According to r2SCAN shifted to the HSE06 gap, Li8AmO6 (R-3) has an index of refraction at 589 nm for light polarized perpendicular to the c-axis of 1.81 and a refractive index along the c axis at 589 nm of 1.90.